TaV₂Mn₃Sn₂ (Amm2) | DFT (PBEsol) (remark: another spin order may be lower) | total magnetic moment per formula unit: 4.73 μB
Ga₃CrO₆ (P4̄m2) | r²SCAN+U | total spin moment per formula unit: 0.00 μB
InNbTe₂ (P6̄m2) | r2SCAN meta-GGA | net magnetic moment: 0.00 μB per formula unit
Ba3SiO (R-3) | HSE06 hybrid DFT | net magnetic moment: 0.00 μB per formula unit
D019 MoCo3 (P63/mmc) | DFT (PBEsol) (remark: other calculations of this phase find no net moment) | total spin moment: 0.75 μB per formula unit
MnSc₂HfSe₆ (R3) | r²SCAN+rVV10 | magnetic moment: 0.00 μB per formula unit
Heusler LuCu₂In | r2SCAN meta-GGA | total magnetic moment: 0.00 μB per formula unit
Sr₂PdO₄ (I4/mmm) | r2SCAN meta-GGA | total magnetic moment per formula unit: 0.00 μB
Ba₄Sr₃Ca₂ (C2/m) | r2SCAN meta-GGA | M_tot per f.u.: 0.43 μB
Sr₂H₃Cl (P3̄m1) | r²SCANh | total magnetic moment: 0.00 μB per formula unit
Pt₂MnSe₃ (P3̄m1) | DFT (PBEsol) (remark: another spin order may be lower) | net magnetic moment: 4.53 μB/formula unit
Mn₂VO₄ (P1̄) | r2SCAN meta-GGA | magnetic moment per formula unit: 3.00 μB
ZnInAsSe (Pmn2₁) | r2SCAN meta-GGA | magnetic moment: 0.00 μB per formula unit
Ra2CrTaO6 (Fm-3m) | HSE06 hybrid DFT | total magnetic moment per formula unit: 0.00 μB
Co₃PdPt₂ (P6₃/mcm) | r2SCAN meta-GGA | magnetic moment: 6.98 μB per formula unit
PbMn₂O₆ (P3̄1m) | DFT-LDA (remark: not the ground state) | magnetic moment: 5.17 μB per formula unit